{"compound": "cesium lead actinium sulfide (Cs₂PbAc₂S₅)", "space_group": "R3m", "method": "r2SCAN+rVV10", "unit cell volume (hexagonal axes, 60 atoms) [Å³]": 1982}
{"compound": "ordered PbS₀.₈Se₀.₂", "space_group": "I4/mmm", "method": "r2SCAN+rVV10", "unit cell volume (20 atoms) [Å³]": 535.6}
{"compound": "Cd2SnAs4", "space_group": "Pnma", "method": "r2SCAN+rVV10", "volume of the unit cell [Å³]": 721.8, "number of formula units Z": 4, "volume per atom [Å³]": 25.78}
{"compound": "Fe2O(PO4)", "space_group": "I41md", "method": "PBE0", "cell volume [Å³]": 358.1, "number of formula units Z": 4}